We ran r²SCAN on monoclinic SrV4O8 (No. 12) and found that its energy above hull (E_hull) is 83 meV atom⁻¹, its cohesive energy E_c is 6.06 eV atom⁻¹, its DOS at E_F is 0.12 per eV per atom, its bare linear specific-heat coefficient γ_b is 3.6 mJ/(mol K²) and its mass per unit volume is 4.01 g/cm3. When rhombohedral AlB3C3 (No. 167) is calculated with r²SCAN, harmonic, the first phonon band gap edge ratio from r2SCAN (upper/lower, 1 when there is no gap) is 1.01, the r2SCAN ZPE is 129.9 meV atom⁻¹ and the DFT (r2SCAN) vibrational entropy at T = 298 K is 59.5 J/(mol K). When RbMnH4 (C2/m) is calculated with r²SCAN, the energy above hull (E_hull) is 79 meV atom⁻¹, the cohesive energy E_c is 2.31 eV atom⁻¹, the DOS at E_F is 0.03 per eV per atom, the bare linear specific-heat coefficient γ_b is 0.48 mJ/(mol K²) and the mass per unit volume is 2.86 g/cm3. When Pd3Ge2 (Cmcm) is calculated with r²SCAN, the energy above hull (E_hull) is 40 meV atom⁻¹, the cohesive energy E_c is 4.45 eV atom⁻¹, the DOS at E_F is 0.29 per eV per atom, the bare linear specific-heat coefficient γ_b is 3.45 mJ/(mol K²) and the mass per unit volume is 9.75 g/cm3. We ran r²SCAN on tetragonal Pd5AgAs (No. 123) and found that its energy above hull (E_hull) is 0.0 meV atom⁻¹, its cohesive energy E_c is 4.00 eV atom⁻¹, its DOS at E_F is 0.38 per eV per atom, its bare linear specific-heat coefficient γ_b is 6.16 mJ/(mol K²) and its mass per unit volume is 10.64 g/cm3. We ran r²SCAN on AgAuZn5 (Imma) and found that its energy above hull (E_hull) is 37 meV atom⁻¹, its cohesive energy E_c is 2.04 eV atom⁻¹, its DOS at E_F is 0.23 per eV per atom, its bare linear specific-heat coefficient γ_b is 3.71 mJ/(mol K²), its mass per unit volume is 9.38 g/cm3 and its ΔH_f (incl. SOC) is -0.095 eV atom⁻¹. When Sc4O3N (Pm-3m) is calculated with r²SCAN, the energy above hull (E_hull) is 46 meV atom⁻¹, the cohesive energy E_c is 6.62 eV atom⁻¹, the DOS at E_F is 0.33 per eV per atom, the bare linear specific-heat coefficient γ_b is 6.16 mJ/(mol K²) and the mass per unit volume is 4.55 g/cm3. When monoclinic Sc4Mg3Co2 (No. 10) is calculated with r²SCAN, the energy above hull (E_hull) is 85 meV atom⁻¹, the cohesive energy E_c is 3.53 eV atom⁻¹, the DOS at E_F is 0.74 per eV per atom, the bare linear specific-heat coefficient γ_b is 15.66 mJ/(mol K²) and the mass per unit volume is 3.34 g/cm3. When Cu2FeSnS4 (I-42m) is calculated with r²SCAN, the heat capacity C_v at 50 K is 55.2 J/(mol K), the heat capacity C_v at 100 K is 109.6 J/(mol K), the heat capacity C_v at 200 K is 164.0 J/(mol K), the heat capacity C_v at 298 K is 181.6 J/(mol K), the heat capacity C_v at 600 K is 195.2 J/(mol K) and the heat capacity C_v at 1000 K is 197.6 J/(mol K). When monoclinic MnOF2 (No. 14) is calculated with r²SCAN+U, the entropy of lattice vibrations at 50 K is 9.2 J/(mol K), the entropy of lattice vibrations at 100 K is 31.2 J/(mol K), the entropy of lattice vibrations at 200 K is 73.2 J/(mol K), the entropy of lattice vibrations at 298 K is 104.8 J/(mol K), the entropy of lattice vibrations at 600 K is 168.0 J/(mol K) and the entropy of lattice vibrations at 1000 K is 217.2 J/(mol K). When tetragonal SrNiRhP2 (No. 119) is calculated with r²SCAN, the energy above hull (E_hull) is 68 meV atom⁻¹, the cohesive energy E_c is 4.65 eV atom⁻¹, the DOS at E_F is 0.73 per eV per atom, the bare linear specific-heat coefficient γ_b is 8.60 mJ/(mol K²) and the mass per unit volume is 5.80 g/cm3. When rhombohedral NbVC2 (No. 166) is calculated with r²SCAN, the energy above hull (E_hull) is 85 meV atom⁻¹, the cohesive energy E_c is 7.12 eV atom⁻¹, the DOS at E_F is 0.39 per eV per atom, the bare linear specific-heat coefficient γ_b is 3.72 mJ/(mol K²) and the mass per unit volume is 6.88 g/cm3. We ran r²SCAN on tetragonal Y2Ni3RhGe4 (No. 115) and found that its energy above hull (E_hull) is 7 meV atom⁻¹, its cohesive energy E_c is 5.08 eV atom⁻¹, its DOS at E_F is 0.43 per eV per atom, its bare linear specific-heat coefficient γ_b is 10.1 mJ/(mol K²) and its mass per unit volume is 7.70 g/cm3. When tetragonal Ni6ZnIn (No. 123) is calculated with r²SCAN, the energy above hull (E_hull) is 59 meV atom⁻¹, the cohesive energy E_c is 4.03 eV atom⁻¹, the DOS at E_F is 0.63 per eV per atom, the bare linear specific-heat coefficient γ_b is 11.92 mJ/(mol K²) and the mass per unit volume is 9.32 g/cm3. We ran r²SCAN+rVV10 on TaNSe (R-3m) and found that its heat capacity C_v at 50 K is 13.2 J/(mol K), its heat capacity C_v at 100 K is 33.0 J/(mol K), its heat capacity C_v at 200 K is 51.9 J/(mol K), its heat capacity C_v at 298 K is 61.2 J/(mol K), its heat capacity C_v at 600 K is 70.5 J/(mol K) and its heat capacity C_v at 1000 K is 73.2 J/(mol K). We ran r²SCAN+rVV10 on tetragonal MgCd2ZnSe4 (No. 82) and found that its heat capacity C_v at 50 K is 75.2 J/(mol K), its heat capacity C_v at 100 K is 135.2 J/(mol K), its heat capacity C_v at 200 K is 177.6 J/(mol K), its heat capacity C_v at 298 K is 188.8 J/(mol K), its heat capacity C_v at 600 K is 196.8 J/(mol K) and its heat capacity C_v at 1000 K is 198.4 J/(mol K).